We ran DFT (r2SCAN) on Hf2MoGe2 (P4/mbm) and found that its cell volume (Z = 2) is 173.0 Å³ and its volume per atom is 17.30 Å³.
We ran DFT (r2SCAN) on BaTi2O5 (BT2) (Pnma) and found that its cell volume is 440.6 Å³ and its number of formula units Z is 4.
We ran DFT (PBEsol) on Co2NiPt2 (Amm2) (remark: doubtful: it relaxed to a cell whose proportions differ from the given one's by over 8%) and found that its cell volume (Z = 4) is 249.7 Å³.
When Rh5GaP (P4/mmm) is calculated with hybrid DFT (HSE06), the cell volume (7 atoms) is 96.22 Å³.